Simulation summary

HSE06 + SOC run on calcium scandium selenide CaSc2Se4 in #10, p-type carriers finished: thermopower at 900 K for a doping level of 1e+18 cm⁻³ = 591 μV/K, thermopower at 900 K for a doping level of 1e+19 cm⁻³ = 395 μV/K, thermopower at 900 K for a doping level of 1e+20 cm⁻³ = 216 μV/K, thermopower at 900 K for a doping level of 1e+21 cm⁻³ = 91 μV/K
r2SCAN + SOC run on Ag2 Ge1 Se4 Sr1 in #23, p-type carriers (remark: The undoped crystal's own electrons and holes change the coefficient by 10 μV/K or more up to 10¹⁹ per cm³ at 600 K and up to 10¹⁹ at 900 K, and the second set's often at heavier doping and lower temperature too. Those values hang on the gap, and on giving electrons and holes the same relaxation time. r2SCAN usually makes a gap too narrow. HSE06 gives these bands a gap of 0.73 eV) finished: thermopower at 900 K for a doping level of 1e+18 cm⁻³ = 13 μV/K, thermopower at 900 K for a doping level of 1e+19 cm⁻³ = 144 μV/K, thermopower at 900 K for a doping level of 1e+20 cm⁻³ = 143 μV/K
HSE06 + SOC run on wurtzite BP in P63mc, electrons finished: thermopower at 900 K for a doping level of 1e+18 cm⁻³ = -624 μV/K, thermopower at 900 K for a doping level of 1e+19 cm⁻³ = -428 μV/K, thermopower at 900 K for a doping level of 1e+20 cm⁻³ = -251 μV/K, thermopower at 900 K for a doping level of 1e+21 cm⁻³ = -118 μV/K
r2SCAN + SOC run on strontium zinc bismuth phosphide Sr2ZnBiP in #11, electrons in the conduction band (remark: The undoped crystal's own electrons and holes change the coefficient by 10 μV/K or more up to 10¹⁹ per cm³ at 600 K and up to 10¹⁹ at 900 K, and the second set's often at heavier doping and lower temperature too. Those values, of which some even have their sign reversed, hang on the gap, and on giving electrons and holes the same relaxation time. r2SCAN usually makes a gap too narrow) finished: thermopower at 900 K for a doping level of 1e+18 cm⁻³ = 138 μV/K, thermopower at 900 K for a doping level of 1e+19 cm⁻³ = -125 μV/K, thermopower at 900 K for a doping level of 1e+20 cm⁻³ = -308 μV/K, thermopower at 900 K for a doping level of 1e+21 cm⁻³ = -138 μV/K
r2SCAN + SOC run on pyrite-type OsS2, p-type carriers (remark: The undoped crystal's own electrons and holes change the coefficient by 10 μV/K or more up to 10²⁰ per cm³ at 300 K, up to 10²¹ at 600 K and up to 10²¹ at 900 K, and the second set's often at heavier doping and lower temperature too. Those values, of which some even have their sign reversed, hang on the gap, and on giving electrons and holes the same relaxation time. r2SCAN usually makes a gap too narrow. HSE06 gives these bands a gap of 0.67 eV) finished: thermopower at 900 K for a doping level of 1e+18 cm⁻³ = -85 μV/K, thermopower at 900 K for a doping level of 1e+19 cm⁻³ = -83 μV/K, thermopower at 900 K for a doping level of 1e+20 cm⁻³ = -51 μV/K, thermopower at 900 K for a doping level of 1e+21 cm⁻³ = 183 μV/K
DFT-HSE06 run on dysprosium aluminum oxide DyAlO3 in #62, electrons in the conduction band finished: thermopower at 900 K for a doping level of 1e+18 cm⁻³ = -730 μV/K, thermopower at 900 K for a doping level of 1e+19 cm⁻³ = -532 μV/K, thermopower at 900 K for a doping level of 1e+20 cm⁻³ = -335 μV/K, thermopower at 900 K for a doping level of 1e+21 cm⁻³ = -152 μV/K
r2SCAN + SOC run on P-Cu2WS4, p-type carriers finished: thermopower at 900 K for a doping level of 1e+18 cm⁻³ = 771 μV/K, thermopower at 900 K for a doping level of 1e+19 cm⁻³ = 577 μV/K, thermopower at 900 K for a doping level of 1e+20 cm⁻³ = 380 μV/K, thermopower at 900 K for a doping level of 1e+21 cm⁻³ = 189 μV/K
HSE06 + SOC run on Cd2 O7 P2 in #2, electrons in the conduction band finished: thermopower at 900 K for a doping level of 1e+18 cm⁻³ = -531 μV/K, thermopower at 900 K for a doping level of 1e+19 cm⁻³ = -334 μV/K, thermopower at 900 K for a doping level of 1e+20 cm⁻³ = -153 μV/K
r2SCAN + SOC run on B1 Ga2 O6 Y1 in #15, electrons in the conduction band finished: thermopower at 900 K for a doping level of 1e+18 cm⁻³ = -541 μV/K, thermopower at 900 K for a doping level of 1e+19 cm⁻³ = -344 μV/K, thermopower at 900 K for a doping level of 1e+20 cm⁻³ = -162 μV/K
HSE06 + SOC run on C16H12Ag2N8 in #2, electrons in the conduction band (remark: The electrons are so heavy that they may hop rather than move in bands, which the calculation assumes) finished: thermopower at 900 K for a doping level of 1e+18 cm⁻³ = -712 μV/K, thermopower at 900 K for a doping level of 1e+19 cm⁻³ = -514 μV/K, thermopower at 900 K for a doping level of 1e+20 cm⁻³ = -314 μV/K, thermopower at 900 K for a doping level of 1e+21 cm⁻³ = -99 μV/K
HSE06 + SOC run on Li4(BH4)(NH2)3 in I213, electrons finished: thermopower at 900 K for a doping level of 1e+18 cm⁻³ = -576 μV/K, thermopower at 900 K for a doping level of 1e+19 cm⁻³ = -379 μV/K, thermopower at 900 K for a doping level of 1e+20 cm⁻³ = -191 μV/K, thermopower at 900 K for a doping level of 1e+21 cm⁻³ = -34 μV/K
HSE06 + SOC run on scandium aluminum carbide ScAl3C3 in #194, p-type carriers finished: thermopower at 900 K for a doping level of 1e+18 cm⁻³ = 220 μV/K, thermopower at 900 K for a doping level of 1e+19 cm⁻³ = 352 μV/K, thermopower at 900 K for a doping level of 1e+20 cm⁻³ = 175 μV/K
HSE06 + SOC run on SrB4O6F2 in P-1, electrons finished: thermopower at 900 K for a doping level of 1e+18 cm⁻³ = -582 μV/K, thermopower at 900 K for a doping level of 1e+19 cm⁻³ = -384 μV/K, thermopower at 900 K for a doping level of 1e+20 cm⁻³ = -196 μV/K
r2SCAN + SOC run on MgB12C2 in Imma, electrons finished: thermopower at 900 K for a doping level of 1e+18 cm⁻³ = -697 μV/K, thermopower at 900 K for a doping level of 1e+19 cm⁻³ = -499 μV/K, thermopower at 900 K for a doping level of 1e+20 cm⁻³ = -302 μV/K, thermopower at 900 K for a doping level of 1e+21 cm⁻³ = -119 μV/K
r2SCAN + SOC run on titanium tin oxide Ti2SnO6 in #162, electrons in the conduction band finished: thermopower at 900 K for a doping level of 1e+18 cm⁻³ = -691 μV/K, thermopower at 900 K for a doping level of 1e+19 cm⁻³ = -493 μV/K, thermopower at 900 K for a doping level of 1e+20 cm⁻³ = -299 μV/K, thermopower at 900 K for a doping level of 1e+21 cm⁻³ = -132 μV/K
HSE06 + SOC run on ZnAl2Se4 in Fd-3m, holes finished: thermopower at 900 K for a doping level of 1e+18 cm⁻³ = 761 μV/K, thermopower at 900 K for a doping level of 1e+19 cm⁻³ = 563 μV/K, thermopower at 900 K for a doping level of 1e+20 cm⁻³ = 364 μV/K, thermopower at 900 K for a doping level of 1e+21 cm⁻³ = 165 μV/K